Simulation summary

PtPdYb₂Sb₂ (space group #115) (1 + 1 superlattice) was studied in r²SCAN (remark: doubtful), where its electronic density of states near the Fermi level (within about 0.4 eV) equals 5.386 states/eV per atom. Within r²SCAN, Pd₅LaCaP₂ (space group #123) is found to have a 5d-projected electron count per La site in the occupied bands of 2.1, a centre of gravity of the occupied La 5d states with respect to the Fermi energy of -3.48 eV, a 4f-projected electron count per La site in the occupied bands of 0.2, a centre of gravity of the occupied La 4f states with respect to the Fermi energy of -2.77 eV, a 4d-projected electron count per Pd site in the occupied bands of 9.4 and a centre of gravity of the occupied Pd 4d states with respect to the Fermi energy of -3.25 eV. Mo₂CaBa₃O₉ (space group #5) was studied in r2SCAN+U, where its enthalpy of formation equals -2.82 eV per atom. AlGa₃Br₆ (space group #36) was studied in HSE, where its calculated Eg equals 3.49 eV. Cr₃KS₅ (space group #12) was studied in r²SCAN, where its Curie–Weiss temperature equals 44 K. RhV₄ (space group #12) was studied in r2SCAN+rVV10, where its electronic density of states near the Fermi level (within about 0.2 eV) equals 0.776 states/eV per atom. C₁₃H₁₀ClN₃OS (space group #2) was studied in r2SCAN+rVV10, where its density-of-states mass of conduction electrons equals 8.6 m_e, its CB effective density of states at 300 K equals 6.4e+20 cm^-3, its E_CB2 − E_CB1 equals 0.04 eV, its hole effective mass mp* equals 42 m_e, its density of states effective mass of holes equals 17 m_e and its Nv at 300 K equals 1.7e+21 cm^-3. Within r2SCAN+rVV10, Pm-3m SrTl(111) on P63/mmc ScAl3C3(0001) (remark: this method failed a lab check: work of separation) is found to have an ideal work of separation of 1.83 J m⁻². NbAuS₂ (space group #194) was studied in r²SCAN, where its orbital-resolved DOS at EF for Au 5d (eV⁻¹ per Au atom) equals 0.005, its orbital-resolved DOS at EF for Nb 4d (eV⁻¹ per Nb atom) equals 0.12 and its orbital-resolved DOS at EF for S 3p (eV⁻¹ per S atom) equals 0.012. Within r²SCAN, the LaB₆/3C-SiC(110) interface is found to have a specific interfacial energy of 2.65 J m⁻². Within r2SCAN+rVV10, Sb₄Te₃(101̄1) surface (space group #166) (Te termination above Sb) is found to have a work function Φ of 4.66 eV. The (11-20) surface of YAlCO (space group P63mc) (ending in YAlCO over YAlCO) was studied in r²SCAN, where its surface energy per unit area equals 1.75 J m⁻². Within r2SCAN+rVV10, yttrium thiophosphate (space group #2) is found to have an elastic tensor component C44 of 7.3 GPa, an elastic tensor component C55 of 11.5 GPa, an elastic tensor component C66 of 13.0 GPa, an elastic tensor component C14 of 2.5 GPa, an elastic tensor component C15 of -4.7 GPa and an elastic tensor component C16 of -11.7 GPa. Within r2SCAN+D3(BJ), magnesium hafnate (space group #12) (remark: doubtful) is found to have a mh* (harmonic average over directions) of 2.172 m_e. The In_Al defect in AlIn₂As₃ (space group #119) (in the growth that favours it most) was studied in r2SCAN+rVV10 with HSE06 band edges, where its defect formation energy at the valence band maximum (q = 0) equals -0.03 eV. Within r2SCAN+U, MnCo₃Na₃O₈ (space group #166) is found to have a volume of 10.0 A^3/atom. Within r²SCAN, AlGa₂Ag (space group #160) is found to have a 3p-projected electron count per Al site in the occupied bands of 1.9 and a centre of gravity of the occupied Al 3p states with respect to the Fermi energy of -5.06 eV. Within r2SCAN+rVV10, Cs2NaSbCl6 double perovskite (space group Fm-3m) is found to have a valence-band separation Ev1 − Ev2 of 1.23 eV. CoRh6Pd (space group C2/m) was studied in r2SCAN + SOC, where its magneto-crystalline anisotropy energy density K_MCA equals 0.37 MJ/m³ and its E_MAE equals 0.25 meV per magnetic atom. SnPb₄S₃Se₂ (space group #44) (-2% biaxial strain in the (100) plane) was studied in rev-vdW-DF2, where its volume equals 27.7 A^3/atom. Ra₂SH₂ (space group #139) was studied in GGA-PBEsol, where its GH equals 16.36 GPa, its Young's modulus E in the Hill approximation equals 42.91 GPa, its C11 equals 75.73 GPa, its C12 equals 14.27 GPa, its C13 equals 21.26 GPa and its C33 equals 77.09 GPa. CaBi2S4 (space group Pnma) was studied in r2SCAN+rVV10, where its elastic tensor component C44 equals 13.2 GPa, its elastic tensor component C55 equals 19.6 GPa and its elastic tensor component C66 equals 32.4 GPa. Within r2SCAN + SOC, holes in CuInTiS4 (space group Imma) (remark: The undoped crystal's own electrons and holes change the coefficient by 10 μV/K or more up to 10¹⁹ per cm³ at 300 K, up to 10²⁰ at 600 K and up to 10²¹ at 900 K, and the second set's often at heavier doping and lower temperature too. Those values hang on the gap, and on giving electrons and holes the same relaxation time. r2SCAN can close a real gap. HSE06 gives these bands a gap of 0.58 eV) is found to have a S at carrier concentration 1e+18 cm⁻³ and T = 600 K of 17 uV/K, a S at carrier concentration 1e+19 cm⁻³ and T = 600 K of 40 uV/K, a S at carrier concentration 1e+20 cm⁻³ and T = 600 K of 163 uV/K and a S at carrier concentration 1e+21 cm⁻³ and T = 600 K of 123 uV/K. Within PET-OMat-S (machine-learned potential), Fe₂La₂O₃S₂ (space group #139) (+2.4% uniaxial strain along [110], other dimensions held) is found to have a ΔE vs. the undeformed cell of 5.511 meV atom⁻¹ and a σ_uniaxial (tensile > 0) of 4.293 GPa.